First-principles data

When ZrTiSi2Se2 (P4mm) is calculated with revTPSS, the volume of the unit cell is 102.8 Å³ and the number of formula units Z is 1.